Simulation summary

Sc3IrO7 (C2221)
functional: r²SCAN
mean electron effective mass: 3.10 m_e

Co4Ni (I4/m)
functional: r²SCAN
magnetisation: 1.76 T
spin polarisation at Fermi level: -71 %
lab value: Ni0.2Co0.8 (alloy, hcp, P63/mmc): saturation magnetisation = 1.635 T

K₂MgGeTe₄ (No. 121)
functional: HSE06
calculated band gap: 1.3 eV

ThOs₂B₂ (No. 70)
functional: r²SCAN
highest NQR line (Th): 294 MHz
field gradient Vzz (B): -1.19 ×10²¹ V/m²
field gradient's asymmetry (B): 0.86

Tl₂SiTe₄ (No. 14)
functional: r2SCAN+rVV10
volume: 34 Å³/atom

SnSbF₅ (No. 57), Sb-121 Mossbauer data
functional: r2SCAN+rVV10
isomer shift against InSb (Sb): -6.66 mm/s
quadrupole coupling (Sb): 14.80 mm/s
field gradient Vzz (Sb): -33.8 ×10²¹ V/m²
field gradient's asymmetry (Sb): 0.04

DyTl (No. 221)
functional: r²SCAN
mean Bader charge (Dy): 1.35 e
mean Bader charge (Tl): -1.35 e

Cu2HfTe3 (C2/m)
functional: r²SCAN
electron density of states mass: 1.4 m_e
effective density of conduction states at 300 K: 4.4e+19 per cm³
distance to the next conduction band: 0.37 eV
hole mass: 0.32 m_e
hole density of states mass: 0.45 m_e
effective density of valence states at 300 K: 7.7e+18 per cm³